First-principles data

Q: What does r2SCAN+rVV10 give for melt-quenched amorphous In2O3-SnO2-ZnO (33.3 mol% SnO2 and 27.8 mol% ZnO, balance In2O3) (remark: a learned potential made the glass; this method failed its lab check; its conductivities tend to be low)?
A: The thermal conductivity (Allen-Feldman, 600 K) is 0.914 W m⁻¹ K⁻¹.

Task: estimate the PBEsol result for B5P2AsSb2 [Imm2].
Answer: mh* (harmonic average over directions) 0.240 m_0, G_Hill 115.3 GPa, aggregate Young's modulus Y (VRH) 268.5 GPa, νH 0.165 and estimated Vickers hardness (empirical correlation) 17.41 GPa

Q: What does r²SCAN give for the indium bismuth arsenide In2BiAs [P-4m2, no. 115]?
A: The bulk modulus B is 45 GPa.

Task: estimate the r²SCAN result for the platinum tin oxide PtSnO4 [I41md, no. 109] (600 K).
Answer: frequency at 50% cumulative lattice thermal conductivity for 100 nm grains 100 cm^-1 and frequency at 90% cumulative lattice thermal conductivity for 100 nm grains 202 cm^-1

Q: What does r²SCAN give for the calcium bismuth uranium oxide CaBiUO2 [I4mm, no. 107]?
A: The average Bader volume of Ca is 13.2 Å³, the average Bader volume of Bi is 44.3 Å³, the average Bader volume of U is 19.7 Å³ and the average Bader volume of O is 13.1 Å³.

Q: What does r²SCAN give for the Sc-Ni compound Sc2Ni [P-62m, no. 189]?
A: The distance between the nearest scandium and nickel atoms is 2.46 Å.

Q: What does r2SCAN+rVV10 with HSE06 band edges give for the Pnma Sb2Se3(100)/F-43m CdS(110) interface?
A: The VBO (film relative to the substrate) is 0.595 eV and the CBO (film relative to the substrate) is -0.174 eV.
In experiments on the interface of CdS with Sb2Se3, the conduction band offset is 0.01 eV (Sb2Se3's edge is the higher, film, from valence band offset and separately derived band gaps, HAXPES Kraut method).

Q: What does r²SCAN give for the Sr-Ga-Al compound Sr6GaAl2 [Immm, no. 71]?
A: The magnetic moment is 0.16 μ_B/atom.

Task: estimate the r2SCAN with HSE06 band edges result for a Co-on-Ga substitution in gallium aluminum oxide GaAl3O6 [R-3, no. 148].
Answer: (-1/0) CTL above the VBM 3.74 eV, (-1/0) CTL below the CBM 3.15 eV, (-2/-1) CTL above the VBM 6.51 eV and (-2/-1) CTL below the CBM 0.37 eV

Task: estimate the HSE06 result for the strontium calcium rhodium oxide SrCa2RhO6 [P21/c, no. 14].
Answer: calculated Eg (direct) 1.55 eV

Task: estimate the PET-OMat-S (machine-learned potential) result for TiSe [P-6m2].
Answer: lowest Γ-point phonon frequency excluding acoustic modes (imaginary reported as negative) 264.3 cm^-1

Q: What does r²SCAN give for the Au-Zn-Ga compound AuZn6Ga2 [Immm, no. 71]?
A: The spectral extent of optical hyperbolicity is 0.00 eV and the mean interband ε″ (800–2500 nm) is 46.

Task: estimate the r2SCAN with HSE06's shift result for melt-quenched amorphous SnO2-MgO-ZnO (molar ratio 75:16:9) (remark: a learned potential made the glass).
Answer: calculated Eg (Tauc) 2.385 eV and refractive index at 633 nm 2.027

Q: What does PBEsol give for the Ir-Rh-In compound Ir3RhIn4 [Im-3m, no. 229]?
A: The D(E) averaged from about 0.4 eV below to about 0.4 eV above EF is 0.500 states/eV per atom and the Γ-point frequency of the computational cell's topmost phonon branch is 202.5 cm^-1.

Q: What does r2SCAN+U give for a (011) slab of manganese tungsten oxide MnWO4 [P2/c, no. 13] (top layer O, then Mn)?
A: The sphere-integrated magnetic moment of the topmost manganese atoms is 4.05 μB.

Q: What does r2SCAN with HSE06 band edges give for an As interstitial in β-Si3N4 (under the most favorable growth conditions for the defect) (remark: further charges may be stable)?
A: The energy of formation for net charge +3 with the electron chemical potential at the VBM is 1.54 eV, the energy of formation for net charge +2 with the electron chemical potential at the VBM is 1.67 eV, the energy of formation for net charge +1 with the electron chemical potential at the VBM is 3.46 eV, the energy of formation for net charge 0 with the electron chemical potential at the VBM is 6.32 eV, the energy of formation for net charge -1 with the electron chemical potential at the VBM is 9.67 eV and the energy of formation for net charge -2 with the electron chemical potential at the VBM is 14.15 eV.

Q: What does r2SCAN+rVV10 give for the iron tantalum sulfide FeTa2S6 [Cm, no. 8] (300 K)?
A: The wavenumber below which vibrational modes carry 50% of the heat current is 50 cm^-1 and the wavenumber below which vibrational modes carry 90% of the heat current is 107 cm^-1.

Task: estimate the AM05 result for the Ta-Ni compound TaNi5 [Cmmm, no. 65] (-2.25% biaxial strain parallel to (001)).
Answer: calculated bandgap energy 0.00 eV

Q: What does r²SCAN give for the Mn-Pd-Pb compound MnPd2Pb [Fm-3m, no. 225] (-1.2% biaxial strain parallel to (001))?
A: The volume is 17.3 Å^3/atom.

Task: estimate the r²SCAN result for LaCuP [P-6m2].
Answer: DOS(EF) 0.66 per eV per atom

Task: estimate the r²SCAN result for Sc3Ir2Cu [P4/mmm].
Answer: elastic constant C11 243 GPa, elastic constant C12 90.2 GPa, elastic constant C13 102 GPa, elastic constant C33 199 GPa, elastic constant C44 72.6 GPa and elastic constant C66 66.2 GPa

Task: estimate the HSE06 result for the sodium chromium tin sulfide NaCrSnS4 [Pm, no. 6].
Answer: calculated bandgap energy 1.92 eV

Task: estimate the r²SCAN result for Mg5NiPt4 [P4/mmm].
Answer: N_3d(EF) of Ni in states/(eV·Ni atom) 0.37 and N_5d(EF) of Pt in states/(eV·Pt atom) 0.098

Q: What does r2SCAN+rVV10 give for BaGeS3 [P21/c]?
A: The distance between the nearest germanium and sulfur atoms is 2.15 Å and the distance between the nearest barium and sulfur atoms is 3.15 Å.